First-principles data

At the MACE-MPA-0 (machine-learned potential) level, tetragonal MgPtIn (I4mm) shows a unit cell volume of 111.1 Å³ and a number of formula units Z of 2.
At the rigid-ion Morse (force field) level, ZnO (P3m1) shows a unit-cell volume of 116.5 Å³ and a number of atoms in the cell of 10.
At the PBEsol level, orthorhombic Fe2PtNi (Pmmm) shows a conventional cell volume (Z = 1) of 48.94 Å³.
According to r2SCAN, tetragonal RbO2 has a cell volume V of 121.0 Å³ and a number of atoms in the cell of 6.